Cd2 Hg1 Mg1 Se4 in I-42m by r²SCAN with spin-orbit coupling => r2SCAN overall share of valence-band-edge spins along a single axis 50 %, r2SCAN spin splitting at the conduction band minimum 0.000 meV, CBM k-linear spin-splitting strength (r2SCAN+SOC) 0.03 eV Å, Rashba contribution to the spin texture at the conduction band edge (r2SCAN) 0.00 %, valence-band-edge valley splitting calculated with r²SCAN 0.000 meV